DFT results

At the r2SCAN level, YNi4Ge2 (P42/mnm) shows a mean Bader charge (Y) of 1.70 e, a mean Bader charge (Ni) of -0.22 e and a mean Bader charge (Ge) of -0.42 e. According to r2SCAN, Mn4RuW (F-43m) has a mean Bader charge (W) of 0.31 e, a mean Bader charge (Mn) of 0.07 e and a mean Bader charge (Ru) of -0.60 e. According to r2SCAN, AgAs2Sc (P4/nmm) has a mean Bader charge (Sc) of 1.64 e, a mean Bader charge (Ag) of 0.02 e and a mean Bader charge (As) of -0.83 e. According to r2SCAN, InLaLi2O4 (I-42m) has a mean Bader charge (Li) of 0.89 e, a mean Bader charge (La) of 2.10 e, a mean Bader charge (In) of 1.80 e and a mean Bader charge (O) of -1.42 e. According to r2SCAN, Mn3Zr3S8 (R-3m) has a mean Bader charge (Mn) of 1.25 e, a mean Bader charge (Zr) of 2.07 e and a mean Bader charge (S) of -1.24 e. According to r2SCAN, Ca4MgN6Si2 (Fddd) has a mean Bader charge (Ca) of 1.50 e, a mean Bader charge (Mg) of 1.68 e, a mean Bader charge (Si) of 3.10 e and a mean Bader charge (N) of -2.31 e. According to r2SCAN+rVV10, HI8 (P-1) has a mean Bader charge (H) of 0.11 e and a mean Bader charge (I) of -0.01 e. At the r2SCAN level, AlGaNb (Cmcm) shows a mean Bader charge (Nb) of 0.42 e, a mean Bader charge (Ga) of -0.62 e and a mean Bader charge (Al) of 0.20 e. At the r2SCAN level, Nb5VW4 (P4/mmm) shows a mean Bader charge (Nb) of 0.55 e, a mean Bader charge (V) of 0.17 e and a mean Bader charge (W) of -0.73 e. At the r2SCAN level, Sr2Fe2Ge2N (C2/m) shows a mean Bader charge (Sr) of 1.39 e, a mean Bader charge (Fe) of 0.42 e, a mean Bader charge (Ge) of -1.06 e and a mean Bader charge (N) of -1.52 e. According to r2SCAN, AsCu3S3 (C2/c) has a mean Bader charge (Cu) of 0.50 e, a mean Bader charge (As) of 0.72 e and a mean Bader charge (S) of -0.74 e. At the r2SCAN+rVV10 level, Y3AuSe2 (Immm) shows a mean Bader charge (Y) of 1.76 e, a mean Bader charge (Au) of -2.18 e and a mean Bader charge (Se) of -1.55 e.